Computed values

Task: estimate the r²SCAN+SOC result for C11b MoSi₂ (remark: The undoped crystal's own electrons and holes change the coefficient by 10 μV/K or more up to 10²¹ per cm³ at 300 K, up to 10²¹ at 600 K and up to 10²¹ at 900 K, and the second set's often at heavier doping and lower temperature too. Those values hang on the overlap, and on giving electrons and holes the same relaxation time. HSE06 gives these bands no gap).
Answer: intrinsic Seebeck coefficient along the a axis at 300 K 9 μV K⁻¹, intrinsic Seebeck coefficient along the a axis at 600 K 18 μV K⁻¹, intrinsic Seebeck coefficient along the a axis at 900 K 27 μV K⁻¹, Sc (undoped, 300 K) -12 μV K⁻¹, Sc (undoped, 600 K) -24 μV K⁻¹ and Sc (undoped, 900 K) -35 μV K⁻¹

Task: estimate the r2SCAN result for Mg₆AuSn in P4/mmm, #123.
Answer: EFG tensor eigenvalue Vzz for Sn 7.60 ×10²¹ V/m² and electric field gradient asymmetry η at the tin nucleus 0.00

Q: What does r²SCAN+U give for AcFePtO6 in P312?
A: The electron DOS effective mass is 18 m_e, the effective density of states in the conduction band at 300 K is 1.9e+21 cm⁻³, the ΔE to next CB (same spin) is 0.02 eV, the effective mass (holes) is 2.6 m_e, the DOS effective mass m*_DOS (holes) is 3.7 m_e and the 300 K effective density of valence-band states NV is 1.8e+20 cm⁻³.

Q: What does r2SCAN give for Y₃ScRu₄ in P4/mmm, #123?
A: The real permittivity ε′ at 633 nm is 0.67 and the optical dielectric constant (imaginary part, 633 nm) is 11.

Task: estimate the r²SCAN+rVV10 result for P63/mmc Na3Sb(10-10) on Pnma YCrO3(110).
Answer: work per unit area to separate the interface into two free surfaces 1.19 J m⁻², smallest cross-interface atomic separation 2.22 Å and interface dipole Δ -1.72 eV

When Ba2SiO4 (Pnma) is measured, the formation enthalpy is -549.03 kcal/mol, or -3.4012 eV/atom (298 K).
Task: estimate the vdW-DF3-opt2 result for orthorhombic Ba2SiO4 in Pnma.
Answer: formation energy -3.21 eV atom⁻¹

Q: What does r2SCAN give for the ZrIr₃/Ge(100) interface?
A: The specific interfacial energy is 0.35 J m⁻².

Q: What does r2SCAN give for Ta₃Nb₃Sn₂ in Pmm2, #25?
A: The electronic density of states at the Fermi level N(EF) is 1.13 per eV per atom.